Simulation summary

DFT-r2SCAN predicts that Ni$_{4}$MgCe (F$\bar{4}$3m) has a principal component of the electric field gradient at the cerium site of 0.00 ×10²¹ V/m², a principal component of the electric field gradient at the magnesium site of 0.00 ×10²¹ V/m², a principal component of the electric field gradient at the nickel site of -3.82 ×10²¹ V/m², a η of the EFG at Ni of 0.00, an abs(C$_{Q}$) for Ni of 15.0 MHz and a highest NQR transition frequency for Ni of 7.48 MHz. DFT-r2SCAN gives Zn$_{5}$Cu$_{6}$Hf (Cmmm) a principal component of the electric field gradient at the hafnium site of -9.42 ×10²¹ V/m², a η of the EFG at Hf of 0.42, an abs(C$_{Q}$) for Hf of 768 MHz and a highest NQR transition frequency for Hf of 162 MHz. r2SCAN+U gives MgV$_{3}$P$_{4}$O$_{14}$ (P2$_{1}$/c) a principal component of the electric field gradient at the magnesium site of 1.98 ×10²¹ V/m², a η of the EFG at Mg of 0.58, an abs(C$_{Q}$) for Mg of 9.53 MHz and a highest NQR transition frequency for Mg of 2.70 MHz.